compound & symmetry & system & expt. & method & remark & result \\
\hline
sodium orthovanadate & I$\bar{4}$3m & - & - & r2SCAN & - & cell volume per atom 12.5 Å3/atom \\
KLi2GdAs2 & P-3m1 & - & - & r2SCAN & - & density ρ 4.29 g/cm3; decomposition energy (negative if stable) 3 meV/atom; cohesive energy per atom 3.35 eV per atom \\
NaTbO$_2$ & C2 & permittivity: PBEsol & - & an optimally tuned hybrid with PBEsol's permittivity & 4f levels left out & computed E$_{gap}$ 6.50 eV \\
ordered MoS$_{0.5}$Se$_{1.5}$ & P2/m & two-dimensional (2D) nanosheet, 1 layer & - & r2SCAN+D3(BJ) & - & energy of cleavage 0.44 J/m^2 \\
Li2ZrCl6 & P-31m & - & - & r2SCAN+rVV10 & - & total (electronic + ionic) dielectric constant 12.6 \\
GaAlO3 & R3m & sheet, 2 layers & - & PBE+D3(BJ) & - & energy of cleavage 0.96 J/m^2 \\
B32 LiGa & - & -2% biaxial strain in the (001) plane & - & PBE & - & lowest zone-center optical phonon frequency (negative if imaginary) 165.2 1/cm \\
vanadyl phosphate & C2/m & - & - & MS2 & - & computed E$_{gap}$ 2.01 eV \\
Lu6NiCu5Si6 & P-62m & - & - & r2SCAN & - & ΔE$_f$ -0.71 eV per atom \\
rock-salt lithium chloride & - & at 5 GPa & LiCl (Fm-3m) at ambient pressure: a = 5.1 Å; LiCl (rock-salt, Fm-3m) at ambient pressure: density = 2.07 g/cm³ & PBEsol & - & lattice parameter a 4.877 Å; density ρ 2.428 g/cm3; average nearest-neighbor distance 2.438 Å; shortest Cl nearest-neighbour distance 2.438 Å; longest Cl–neighbour distance in the first coordination sphere 2.438 Å; volume strain ε$_V$ -10.52 % \\
PdPtAsI & P3m1 & - & - & r2SCAN & - & cell volume per atom 21.3 Å3/atom \\
Bi$_2$CdO$_6$ & P$\bar{3}$1m & - & - & r2SCAN+rVV10 & - & density ρ 8.31 g/cm3; decomposition energy (negative if stable) 70 meV/atom; cohesive energy per atom 3.63 eV per atom \\
ditungsten boride & Cmcm & - & W2B (I4/mcm): superconducting temperature = 3.1 K & isotropic Eliashberg theory in PBEsol & - & superconducting T$_c$ within the isotropic approximation to Eliashberg theory 2.0 K \\
Mo$_3$Ni & Pm$\bar{3}$m & - & - & PBEsol & - & lowest zone-center optical phonon frequency (negative if imaginary) 190.2 1/cm; λ$_{ep}$ 0.580; conduction-electron mean free path at room temperature 5.672 nm \\
1T-palladium ditelluride & - & - & - & PET-OMAD-S (machine-learned potential) & - & modulus of rigidity (Hill average) 27.99 GPa; Hill-averaged Young's modulus 74.77 GPa; elastic constant C$_{11}$ 131.0 GPa; elastic constant C$_{12}$ 52.87 GPa; elastic constant C$_{13}$ 58.11 GPa; elastic constant C$_{33}$ 91.03 GPa \\
RbTi$_2$O$_2$F$_5$ & Pmm2 & - & - & an independent-particle absorption spectrum (r2SCAN, shifted to HSE06's gap) & - & birefringence (λ = 589 nm) 0.390; index of refraction n for 589 nm light 1.70; computed blueshift of the optical absorption onset from the electronic band gap 0.49 eV \\
chalcopyrite copper gallium telluride & I$\bar{4}$2d & - & - & PET-OMAD-S (machine-learned potential) & - & cell volume per atom 26.9 Å3/atom \\
PdCo$_3$Ge$_2$Si$_2$ & Pm & - & - & SevenNet-0 (machine-learned potential) & - & modulus of rigidity (Hill average) 45.47 GPa; Hill-averaged Young's modulus 124.5 GPa \\
Ta$_2$Mo$_2$O$_{11}$ & R$\bar{3}$m & - & - & r2SCAN & - & density ρ 5.13 g/cm3; decomposition energy (negative if stable) -4 meV/atom; cohesive energy per atom 6.45 eV per atom \\
Ca$_2$CrOsO$_6$ & R$\bar{3}$ & - & - & r2SCAN+rVV10 & - & density ρ 6.27 g/cm3; decomposition energy (negative if stable) 19 meV/atom; cohesive energy per atom 5.86 eV per atom \\
Ca$_2$OsH$_6$ & Fm$\bar{3}$m & gap: G0W0 & - & the Bethe-Salpeter equation (on r2SCAN's bands) & - & BSE-calculated electron–hole binding energy of the lowest-lying spin-singlet exciton 0.817 eV; singlet–triplet exchange splitting of the lowest exciton 165.5 meV \\
Cs$_3$Tl$_2$Cl$_5$ & P$\bar{1}$ & - & - & r2SCAN+rVV10 & - & density ρ 5.15 g/cm3; decomposition energy (negative if stable) 23 meV/atom; cohesive energy per atom 3.23 eV per atom \\
Sr3PO4N & Cc & - & - & r2SCAN+U, at the excited state's structure & - & E$_{CBM}$ − E(Eu²⁺ 5d) 0.81 eV \\
nickel antimony sulfide & P2$_1$3 & - & - & PBE & - & rigidity modulus 51 GPa; elastic modulus 131 GPa \\